## BaAg6Au6 (Immm)
r2SCAN meta-GGA results
Im ε_inter at ħω = 0.5 eV: 90
Im ε_inter at ħω = 0.75 eV: 62
Im ε_inter at ħω = 1 eV: 38
Im ε_inter at ħω = 1.25 eV: 31
Im ε_inter at ħω = 1.5 eV: 17
Im ε_inter at ħω = 2 eV: 9.5